Calculated properties

Formula & Symmetry & Method & Remark & Result \\
\hline
MnMgBi$_{2}$O$_{6}$ & R3 & r²SCAN+U & - & elastic constant C$_{15}$ -9.8 GPa \\
YMg2In & P4/mmm & r2SCAN & - & elastic constant C$_{11}$ 75.5 GPa; elastic constant C$_{12}$ 58.7 GPa; elastic constant C$_{13}$ 27.1 GPa; elastic constant C$_{33}$ 87.0 GPa; elastic constant C$_{44}$ 44.2 GPa; elastic constant C$_{66}$ 55.5 GPa \\
AlW$_{5}$Nb$_{6}$ & Immm & r2SCAN & - & elastic constant C$_{44}$ 79.6 GPa; elastic constant C$_{55}$ 94.1 GPa; elastic constant C$_{66}$ 79.6 GPa \\
BaFeN3 & Cmcm & r2SCAN & elastically unstable & elastic constant C$_{44}$ 35.5 GPa; elastic constant C$_{55}$ 23.0 GPa; elastic constant C$_{66}$ -5.4 GPa \\
TaLaCa$_{2}$N$_{4}$ & Pmn2$_{1}$ & r2SCAN & - & elastic constant C$_{44}$ 56.3 GPa; elastic constant C$_{55}$ 58.3 GPa; elastic constant C$_{66}$ 20.8 GPa \\
InIrRhSc & F$\bar{4}$3m & r2SCAN & - & elastic constant C$_{11}$ 258 GPa; elastic constant C$_{12}$ 140 GPa; elastic constant C$_{44}$ 102 GPa \\
Fe$_{3}$Sr$_{2}$O$_{3}$S$_{2}$ & Pbam & r2SCAN & - & elastic constant C$_{11}$ 117 GPa; elastic constant C$_{12}$ 54.4 GPa; elastic constant C$_{13}$ 105 GPa; elastic constant C$_{22}$ 127 GPa; elastic constant C$_{23}$ 59.8 GPa; elastic constant C$_{33}$ 202 GPa \\
ZnRu$_{3}$Mn$_{3}$P$_{4}$ & P$\bar{6}$m2 & r2SCAN & - & elastic constant C$_{11}$ 290 GPa; elastic constant C$_{12}$ 131 GPa; elastic constant C$_{13}$ 128 GPa; elastic constant C$_{33}$ 196 GPa; elastic constant C$_{44}$ 61.6 GPa \\